Computed values

Task: estimate the DFT (LDA) result for YTaB4 (P6/mmm).
Answer: cell volume V (Z = 1) 59.45 Å³

Task: estimate the DFT (r2SCAN) result for Sr2CoGe (strontium cobalt germanide) (No. 160).
Answer: cell volume V (hexagonal axes) 369.9 Å³, number of atoms in the cell 12 and volume per atom 30.83 Å³

Q: What does DFT (r2SCAN) give for BaPtSe (barium platinum selenide) (No. 194)?
A: The cell volume V (6 atoms) is 154.6 Å³.

Task: estimate the DFT-PBEsol result for TaV2SiC4 (No. 156).
Answer: cell volume V 92.74 Å³, number of formula units Z 1 and volume per atom 11.59 Å³

Q: What does DFT-PBEsol give for Mn2Co3Ge (manganese cobalt germanide) (No. 194)?
A: The cell volume V (12 atoms) is 142.6 Å³.

Q: What does r2SCAN+rVV10 give for CdHg4S2Se3 (No. 160)?
A: The cell volume V (hexagonal axes) is 824.7 Å³ and the number of atoms in the cell is 30.

Task: estimate the DFT-PBEsol result for ordered Ga0.5In0.5N (No. 123).
Answer: cell volume V (4 atoms) 45.59 Å³ and volume per atom 11.40 Å³

Q: What does DFT-PBE give for the Lu-Au-Sn compound LuAuSn (No. 216)?
A: The cell volume V is 295.3 Å³, the number of atoms in the cell is 12 and the volume per atom is 24.61 Å³.

Q: What does r2SCAN+rVV10 give for TlLaZrS6 (thallium lanthanum zirconium sulfide) (No. 47)?
A: The cell volume V is 436.0 Å³ and the number of atoms in the cell is 18.

Task: estimate the vdW-DF-C09 result for Zn2Pb2BiAsSb2 (No. 1).
Answer: cell volume V (Z = 1) 254.3 Å³

Task: estimate the GFN1-xTB (tight binding) result for SnSi3 (P-3m1).
Answer: cell volume V 192.9 Å³ and number of atoms in the cell 8

Task: estimate the DFT-PBEsol result for Ba2SnTiO6 (Amm2).
Answer: cell volume V (20 atoms) 270.1 Å³

Q: What does DFT-PBEsol give for Zr2SnC MAX phase?
A: The cell volume V is 140.7 Å³ and the number of formula units Z is 2.

Q: What does r2SCAN+rVV10 give for Mg29Ga2Te32 (P-42m)?
A: The cell volume V is 2106 Å³ and the number of formula units Z is 1.

Q: What does DFT-PBE give for LuSBr (No. 59)?
A: The cell volume V (Z = 2) is 196.9 Å³.

Q: What does MACE-MPA-0+D3(BJ) (machine-learned potential) give for In8Te2Se3S3 (No. 156)?
A: The cell volume V is 484.1 Å³ and the number of atoms in the cell is 16.